Computed values

Task: estimate the r2SCAN result for orthorhombic Hf2ZrFe in Cmcm, No. 63.
Answer: nearest neighbours (Hf–Fe) 2.60 Å and nearest neighbours (Zr–Fe) 2.70 Å